Within r²SCAN, Co1 Cr2 V3 [P4/mmm, #123] is found to have a volume of 12.3 Å³ per atom.

Ga3 Nb12 Si1 [Pmmm, #47] was studied in r²SCAN, where its volume equals 17.0 Å³ per atom.